Simulation summary

At the DFT (PBE) level, Ga2NP (space group P3m1) shows a cell volume (Z = 1) of 64.55 Å³ and a volume per atom of 16.14 Å³. According to PBE+D3(BJ), Ga4SeS3 (space group Cm) has a volume of the conventional unit cell of 360.4 Å³ and a number of atoms in the cell of 16. At the DFT-LDA level, PdPtCo2O4 (space group C2/m) shows a unit cell volume of 156.8 Å³ and a number of formula units Z of 2. At the DFT (PBEsol) level, SrHg₂P₂ (space group P3̄m1) shows a volume of the conventional unit cell (5 atoms) of 117.4 Å³ and a volume per atom of 23.48 Å³. At the r2SCAN+U level, CoHfO₃ (space group R3̄) shows a conventional cell volume (hexagonal axes, Z = 6) of 347.1 Å³. At the optB88-vdW level, Ti₃Te (space group Pm3̄n) shows a volume of the unit cell (Z = 2) of 142.2 Å³ and a volume per atom of 17.77 Å³. According to r2SCAN meta-GGA, Pt₃GaSi₅ (space group Imm2) has a conventional cell volume of 290.0 Å³ and a number of formula units Z of 2. According to rigid-ion Morse (force field), Al₂O₃ (space group Cmc2₁) has a conventional cell volume of 237.5 Å³ and a number of formula units Z of 4. At the r2SCAN meta-GGA level, Sc₈ZrSi₂N₆ (space group R3̄) shows a unit-cell volume (hexagonal axes) of 737.5 Å³, a number of atoms in the cell of 51 and a volume per atom of 14.46 Å³. At the PW91 level, Li₂AgSn (space group F4̄3m) shows a unit-cell volume of 286.8 Å³, a number of formula units Z of 4 and a volume per atom of 17.92 Å³. According to r2SCAN meta-GGA, Y₂CuTe (space group Cmcm) has a unit cell volume (16 atoms) of 409.3 Å³. According to PET-OMat-S (machine-learned potential), Fe₂As₂TeSe (space group P1̄) has a unit cell volume of 205.4 Å³ and a number of formula units Z of 2. At the PET-OMat-S (machine-learned potential) level, LaScAl₂N₄ (space group R3̄m) shows a cell volume (hexagonal axes) of 273.9 Å³ and a number of atoms in the cell of 24. According to PET-OMAD-S (machine-learned potential), TiTaSi₄ (space group F222) has a conventional cell volume (Z = 4) of 338.0 Å³. At the optB88-vdW level, WSTe (space group R3m) shows a volume of the unit cell (hexagonal axes) of 199.5 Å³ and a number of formula units Z of 3. According to r2SCAN meta-GGA, Sr2SnRuO6 (space group C2/m) has a volume of the unit cell (20 atoms) of 255.0 Å³ and a volume per atom of 12.75 Å³. According to r2SCAN+rVV10, Ge₂P₂S₆ (space group P1̄) has a cell volume V (10 atoms) of 222.8 Å³. According to PET-MAD-S 1.6 (machine-learned potential), KTlH₂Br₄ (space group I422) has a conventional cell volume of 448.0 Å³ and a number of atoms in the cell of 16. At the MS1 level, CaCd₃ (space group Pm3̄m) shows a unit-cell volume (4 atoms) of 98.79 Å³ and a volume per atom of 24.70 Å³. According to HSE12s, CaNiC (space group P4₂/mmc) has a conventional cell volume (Z = 2) of 94.16 Å³. According to rigid-ion Morse (force field), Ba₄Sr₂ZrO₈ (space group I4/mmm) has a cell volume V of 601.9 Å³ and a number of atoms in the cell of 30. According to DFT (PBEsol), MnN (space group I4/mmm) has a cell volume V of 34.14 Å³ and a number of atoms in the cell of 4. At the PET-OMat-S (machine-learned potential) level, WTi₃Mo₂C₆ (space group C2/m) shows a unit cell volume (Z = 2) of 246.8 Å³. According to r2SCAN+rVV10, Sb₂SiS₅ (space group P1̄) has a volume of the unit cell of 810.2 Å³, a number of formula units Z of 4 and a volume per atom of 25.32 Å³.